Calculated properties

Compound  Space group  Method  Remark  Result  expt.
Ca2ZrTiAs4  P2/m  r²SCAN  -  elastic shear modulus 49.3 GPa; Young's modulus E 122 GPa; ν 0.24; theoretical density 4.86 g/cm^3; incompressibility K 77.0 GPa; universal anisotropy 0.77  -
CH14CoN11O7  I4_1md  HSE06  -  computed direct gap E_g^dir 3.60 eV; bandgap calculated with spin–orbit coupling (SOC) 3.60 eV  -
CaRh4Ge2  P4_2/mnm  r²SCAN  -  average interband contribution to Im(ε) in the 800–2500 nm range 39  -
Rh4Pt3  Imm2  r²SCAN  -  logarithmic volume derivative of the magnetic moment 19.4; incompressibility K 270 GPa  -
a-Ge28Sb36Se36 (at.%)  -  r2SCAN+rVV10  a learned potential made the glass; this method failed its lab check; its conductivities tend to be low  thermal conductivity (Allen-Feldman, 100 K) 0.150 W/mK; thermal conductivity (Allen-Feldman, 150 K) 0.157 W/mK; thermal conductivity (Allen-Feldman, 200 K) 0.160 W/mK; thermal conductivity (Allen-Feldman, 250 K) 0.162 W/mK; thermal conductivity (Allen-Feldman, 400 K) 0.164 W/mK; thermal conductivity (Allen-Feldman, 500 K) 0.164 W/mK  -
Nb3PdC  Cmcm  r²SCAN  -  interband imaginary permittivity ε″ at 0.5 eV 78; interband imaginary permittivity ε″ at 0.75 eV 64; interband imaginary permittivity ε″ at 1 eV 47; interband imaginary permittivity ε″ at 1.25 eV 41; interband imaginary permittivity ε″ at 1.5 eV 30; interband imaginary permittivity ε″ at 2 eV 26  -
Y4Pd3Cu  Pmm2  r²SCAN  -  interband imaginary permittivity ε″ at 3 eV 8.0; interband imaginary permittivity ε″ at 5 eV 6.5  -
Li3Pt2As  I4_1/amd  r²SCAN  -  wavelength of the dip in reflectivity 650 nm; reflectance at the dip 51 %  -
Tl2SiS3  P-1  r2SCAN+rVV10  -  C45 -2.1 GPa; C46 -0.2 GPa; C56 3.2 GPa  -
Au3BiSb  P-1  r²SCAN  -  ρλ along the worst axis 16.9 ×10⁻¹⁶ Ω m²  -
CsBa2BiO5  Immm  r²SCAN  -  magnitude of e²qQ/h at the Ba site 43.4 MHz; highest zero-field quadrupole resonance frequency of the Ba nuclei 23.3 MHz; principal EFG component V_zz at the Bi site 33.5 ×10²¹ V/m²; electric field gradient asymmetry η at the bismuth nucleus 0.48; magnitude of e²qQ/h at the Bi site 342 MHz; highest zero-field quadrupole resonance frequency of the Bi nuclei 55.9 MHz  -
silver selenate (Ag2SeO4)  Fddd  r²SCAN  -  specific heat capacity at constant volume c_V (T = 298 K) 0.390 J/(g K)  -
Na2MnN2  Ibam  r²SCAN  -  distance between the nearest manganese and nitrogen atoms 1.84 Å; distance between the nearest sodium and nitrogen atoms 2.38 Å  -
CrTiGeO6  P4_2nm  r2SCAN+U  -  first-order pressure coefficient of the electronic gap 13.0 meV/GPa; computed derivative of the band gap with respect to ln V -3.20 eV; computed direct band gap deformation potential ∂E_g,dir/∂ln V -3.42 eV; logarithmic volume derivative of the magnetic moment 0.59; incompressibility K 246 GPa  -
Pb3WO6  C2/m  OFR2  -  mean atomic volume 15.3 Å³/atom  -
C17H12ClN3O5  P-1  r2SCAN+rVV10  -  d_NN(C–C) 1.36 Å; distance between the nearest carbon and chlorine atoms 1.74 Å  -
Cs3ZnF6  C2/m  r²SCAN  -  computed band gap E_g 0.00 eV  -
C16H16Se4  P2_1/c  r2SCAN+rVV10  -  distance between the nearest carbon and hydrogen atoms 1.09 Å; d_NN(C–C) 1.23 Å; distance between the nearest carbon and selenium atoms 1.81 Å  -
Pd2Pt3Ga8  Cmmm  r²SCAN  -  average Pd Bader charge -0.88 e; average Pt Bader charge -1.07 e; average Ga Bader charge 0.62 e  -
Li2CeHfSe4  P2/m  r²SCAN  -  ρλ along the worst axis 71.3 ×10⁻¹⁶ Ω m²; degree of transport spin polarisation 0.0 %  -
Co3RhS6  R-3  HSE06  -  computed band gap E_g 0.40 eV  -
Y5Si4  P2_1/c  r²SCAN  -  elastic shear modulus 44.0 GPa; Young's modulus E 111 GPa; ν 0.26; theoretical density 4.37 g/cm^3; incompressibility K 74.1 GPa; universal anisotropy 0.62  Y5Si4 (phase not stated): density 4.51 g/cm³ (X-ray)
ScTaIr2Sb2  Pmn2_1  r2SCAN+SOC  The undoped crystal's own electrons and holes change the coefficient by 10 μV/K or more up to 10¹⁹ per cm³ at 900 K, and the second set's often at heavier doping and lower temperature too. Those values hang on the gap, and on giving electrons and holes the same relaxation time. HSE06 gives these bands a gap of 1.12 eV  Seebeck coefficient at zero doping and 600 K with 1/τ(E) ∝ DOS(E) -231 uV/K; Seebeck coefficient at zero doping and 900 K with 1/τ(E) ∝ DOS(E) -141 uV/K  -
NiCrN2  I-42d  r²SCAN  -  spin polarisation P(E_F) -100 %  -